* orthorhombic CrNiC in Pbcm: DFT-r2SCAN total magnetic moment per formula unit 0.00 μ_B
* orthorhombic LuNiSn4 in Cmmm: DFT-r2SCAN total magnetic moment per formula unit 0.00 μ_B
* orthorhombic Fe2CoNiGe8 in Immm: DFT-r2SCAN (remark: another spin order may be lower) total magnetic moment per formula unit 1.47 μ_B
* orthorhombic BaThBr6 in Pmma: DFT-r2SCAN total magnetic moment per formula unit 0.00 μ_B
* rhombohedral AgHg4Se5 in R3m: DFT-r2SCAN total magnetic moment per formula unit 0.00 μ_B
* NiO in Fm-3m: DFT (LDA) (remark: not the ground state) total magnetic moment per formula unit 0.00 μ_B
* trigonal V5S9 in P-3m1: DFT-r2SCAN total magnetic moment per formula unit 6.99 μ_B
* hexagonal LuYCo10 in P6/mmm: DFT-PBE total magnetic moment per formula unit 14.31 μ_B
* orthorhombic Zn2SnSb2 in Cmcm: r2SCAN+rVV10 total magnetic moment per formula unit 0.00 μ_B
* trigonal TaSiC2 in P3m1: r2SCAN+rVV10 total magnetic moment per formula unit 0.00 μ_B
* tetragonal Co2IrSn in I4/mmm: DFT-r2SCAN total magnetic moment per formula unit 0.00 μ_B
* tetragonal MnCoRu4Sn2 in P4/mmm: DFT-r2SCAN total magnetic moment per formula unit 7.93 μ_B
* cubic LaTh3C4 in Pm-3m: r2SCAN+rVV10 total magnetic moment per formula unit 0.00 μ_B
* monoclinic NbMoO3Cl5 in Cm: r2SCAN+rVV10 total magnetic moment per formula unit 0.00 μ_B
* monoclinic CsAg3Te3 in C2/m: DFT-r2SCAN total magnetic moment per formula unit 0.00 μ_B
* trigonal CdSnTeO6 in P312: DFT-HSE06 total magnetic moment per formula unit 0.00 μ_B